W2C [P-31m]; r²SCAN; unit cell volume (9 atoms): 112.2 Å³
LaPd₄B [Pnma, orthorhombic]; r²SCAN; unit cell volume (Z = 4): 397.7 Å³
HgZnGeS₄ [I4̄, tetragonal]; HSE06+D3; unit cell volume: 310.9 Å³; number of formula units Z: 2
Ca₂PtZn₂ [Immm, orthorhombic]; GGA-PBEsol; unit cell volume: 209.8 Å³; number of formula units Z: 2
VMo₅ [Cmmm, orthorhombic]; PET-OMat-S (machine-learned potential); unit cell volume: 184.5 Å³; number of formula units Z: 2; volume per atom: 15.37 Å³
Ni8CdZn2Si13 [F-43m]; r²SCAN; unit cell volume (Z = 4): 1290 Å³
Ba₂Be₃N₃Cl [P321, trigonal]; r²SCAN+rVV10; unit cell volume (9 atoms): 172.5 Å³
CaPbTi₂O₆ [P4/mmm, tetragonal]; SevenNet-l3i5 (machine-learned potential); unit cell volume (10 atoms): 121.1 Å³
Lu2InGaN4 [Amm2]; PET-MAD-S 1.6+D3(BJ) (machine-learned potential); unit cell volume: 236.0 Å³; number of formula units Z: 2; volume per atom: 14.75 Å³
TaNb₃P₄ [Cm, monoclinic]; PET-OMAD-S (machine-learned potential); unit cell volume: 238.9 Å³; number of formula units Z: 2
InGa₂P₂As [I4̄m2, tetragonal]; GGA-PBEsol; unit cell volume (12 atoms): 271.5 Å³
rock-salt indium(III) phosphide; PET-MAD-S 1.6 (machine-learned potential); unit cell volume: 165.6 Å³; number of atoms in the cell: 8; volume per atom: 20.70 Å³